With DFT-r2SCAN, we obtain for Pa2O4Se (R-3m) an energy above hull of 0.0 meV/atom, a cohesive energy of 7.22 eV/atom, a density of 10.06 g/cm³ and a formation energy with spin-orbit coupling of -3.435 eV/atom. With DFT-r2SCAN, we obtain for monoclinic MgV2S4 (C2/m, No. 12) (remark: doubtful: a missing or small moment may come from starting with too little spin, or none) a density of states within about 0.2 eV of the Fermi level of 0.518 states/eV per atom.